First-principles data

orthorhombic Ag<sub>2</sub>SnSe<sub>3</sub> (Imm2, no. 44), native Ag interstitial / r2SCAN+rVV10 with HSE06 band edges / (+/0) CTL above the VBM 0.05 eV / (+/0) CTL below the CBM 0.06 eV
orthorhombic PdSe2 (Pbca) / HSE06+SOC / undoped conductivity σ divided by scattering time τ at room temperature 6.2e-05 ×10¹⁸ per Ω m s / undoped conductivity σ divided by scattering time τ at 600 K 0.039 ×10¹⁸ per Ω m s / undoped conductivity σ divided by scattering time τ at 900 K 0.42 ×10¹⁸ per Ω m s
rhombohedral Rb<sub>4</sub>Pu<sub>3</sub>SnTe<sub>8</sub> (R-3m, no. 166) / r2SCAN+rVV10 / number of 4p electrons per rubidium atom in filled states 6.0 / barycentre of the filled part of the Rb 4p band referenced to the Fermi energy -11.40 eV / number of 6d electrons per plutonium atom in filled states 2.2 / number of 5f electrons per plutonium atom in filled states 5.3 / barycentre of the filled part of the Pu 5f band referenced to the Fermi energy -1.12 eV / number of 5s electrons per tin atom in filled states 1.9
tetragonal TiNbVZn (P4mm, no. 99) / DFT-r2SCAN / 400–700 nm absorption cross section per volume of a sphere in water in the small-particle limit 11 μm²/μm³ / 700–1350 nm absorption cross section per volume of a sphere in water in the small-particle limit 4.8 μm²/μm³
Ba2InTaO6 (Fm-3m) / r2SCAN0 / formation energy -3.01 eV/atom
hexagonal SrRh<sub>6</sub>SiSb<sub>3</sub> (P-6m2, no. 187) / DFT-r2SCAN / position of the reflectivity dip 560 nm / minimum reflectance of the dip 49 %
monoclinic Rb<sub>2</sub>Tl<sub>2</sub>Se<sub>3</sub> (C2/m, no. 12) / r2SCAN+rVV10 / CBM effective mass 0.58 m_0
hexagonal DyPdPb (P-62m, no. 189) / DFT-r2SCAN / Dy 5d PDOS at E<sub>F</sub> (states/eV/Dy atom) 0.35 / Pd 4d PDOS at E<sub>F</sub> (states/eV/Pd atom) 0.11 / Pb 6s PDOS at E<sub>F</sub> (states/eV/Pb atom) 0.032 / Pb 6p PDOS at E<sub>F</sub> (states/eV/Pb atom) 0.22
CaBe2P2 (P-3m1), at 300 K / DFT-r2SCAN / ω at 50% κ<sub>ph</sub> accumulation (100 nm grains) 171 cm⁻¹ / ω at 90% κ<sub>ph</sub> accumulation (100 nm grains) 276 cm⁻¹
orthorhombic Mg<sub>3</sub>Nb<sub>2</sub>O<sub>8</sub> (Cmce, no. 64), F incorporated on the O sublattice, Wyckoff site 16g, x = 0.24, y = 0.12, z = 0.49 / r2SCAN with HSE06 band edges (remark: further charges may be stable) / (+/0) CTL above the VBM 4.27 eV / (+/0) CTL below the CBM 1.84 eV / (0/-) CTL above the VBM 4.75 eV / (0/-) CTL below the CBM 1.36 eV
hexagonal TiNbGaC (P-6m2, no. 187) / DFT-r2SCAN / formation energy -0.76 eV/atom
perovskite CdVO<sub>3</sub> (Pnma, no. 62) / r2SCAN+U / bulk elastic modulus 200 GPa
rhombohedral Ti<sub>2</sub>CSe (R3m, no. 160) / DFT-r2SCAN / position of the reflectivity dip 520 nm / minimum reflectance of the dip 39 %
Nb<sub>5</sub>SiB<sub>2</sub> T2 phase / DFT-r2SCAN / real part ε<sub>1</sub> of the complex permittivity for 633 nm light 4.6 / ε<sub>2</sub> at 633 nm 22
trigonal SrZn<sub>2</sub>Bi<sub>2</sub> (P-3m1, no. 164) / r2SCAN+SOC / density of states within about 0.2 eV of the Fermi energy 0.074 states/eV per atom
Cs3NaMo2S8 (P-3m1) / DFT-r2SCAN / r2SCAN gap without SOC 1.90 eV